* ZnMnF6 (R-3): r2SCAN+U entropy of lattice vibrations at 50 K 11.2 J/(mol K), entropy of lattice vibrations at 100 K 44.8 J/(mol K), entropy of lattice vibrations at 200 K 116.0 J/(mol K), entropy of lattice vibrations at 298 K 174.4 J/(mol K), entropy of lattice vibrations at 600 K 297.6 J/(mol K), entropy of lattice vibrations at 1000 K 396.0 J/(mol K)
* RuNiSe₄ (P2₁/c): DFT (r2SCAN) entropy of lattice vibrations at 50 K 10.8 J/(mol K), entropy of lattice vibrations at 100 K 51.0 J/(mol K), entropy of lattice vibrations at 200 K 127.8 J/(mol K), entropy of lattice vibrations at 298 K 181.2 J/(mol K), entropy of lattice vibrations at 600 K 282.0 J/(mol K), entropy of lattice vibrations at 1000 K 358.2 J/(mol K)
* MgCu2-type W₂Zr: DFT (r2SCAN) entropy of lattice vibrations at 50 K 7.2 J/(mol K), entropy of lattice vibrations at 100 K 30.9 J/(mol K), entropy of lattice vibrations at 200 K 71.7 J/(mol K), entropy of lattice vibrations at 298 K 99.3 J/(mol K), entropy of lattice vibrations at 600 K 150.3 J/(mol K), entropy of lattice vibrations at 1000 K 188.1 J/(mol K)
* GdTlSe₂ (R3̄m): r2SCAN+rVV10 entropy of lattice vibrations at 50 K 38.8 J/(mol K), entropy of lattice vibrations at 100 K 87.2 J/(mol K), entropy of lattice vibrations at 200 K 149.2 J/(mol K), entropy of lattice vibrations at 298 K 187.6 J/(mol K), entropy of lattice vibrations at 600 K 256.4 J/(mol K), entropy of lattice vibrations at 1000 K 307.2 J/(mol K)
* hexagonal LiZnSb (P63mc): DFT (r2SCAN) entropy of lattice vibrations at 50 K 13.2 J/(mol K), entropy of lattice vibrations at 100 K 39.3 J/(mol K), entropy of lattice vibrations at 200 K 81.0 J/(mol K), entropy of lattice vibrations at 298 K 108.6 J/(mol K), entropy of lattice vibrations at 600 K 159.6 J/(mol K), entropy of lattice vibrations at 1000 K 197.4 J/(mol K)
* rhombohedral Cr₂Se₃: DFT (r2SCAN) entropy of lattice vibrations at 50 K 12.5 J/(mol K), entropy of lattice vibrations at 100 K 48.5 J/(mol K), entropy of lattice vibrations at 200 K 113.5 J/(mol K), entropy of lattice vibrations at 298 K 158.5 J/(mol K), entropy of lattice vibrations at 600 K 242.5 J/(mol K), entropy of lattice vibrations at 1000 K 305.5 J/(mol K); vs experiment: Cr2Se3 (γ): standard entropy 178 J/(mol K) (298.15 K, heat capacity below 60 K taken from α phase, magnetic transition subtracted, heat capacity calorimetry)
* CdI2-type GeI2 (P-3m1): r2SCAN+rVV10 entropy of lattice vibrations at 50 K 35.1 J/(mol K), entropy of lattice vibrations at 100 K 75.6 J/(mol K), entropy of lattice vibrations at 200 K 123.9 J/(mol K), entropy of lattice vibrations at 298 K 153.0 J/(mol K), entropy of lattice vibrations at 600 K 204.9 J/(mol K), entropy of lattice vibrations at 1000 K 243.0 J/(mol K); vs experiment: standard entropy 32 cal/(mol K) (298.15 K)
* In₂CaAs₂ (R3̄m): r2SCAN+rVV10 entropy of lattice vibrations at 50 K 26.0 J/(mol K), entropy of lattice vibrations at 100 K 73.0 J/(mol K), entropy of lattice vibrations at 200 K 144.5 J/(mol K), entropy of lattice vibrations at 298 K 191.0 J/(mol K), entropy of lattice vibrations at 600 K 276.5 J/(mol K), entropy of lattice vibrations at 1000 K 339.5 J/(mol K)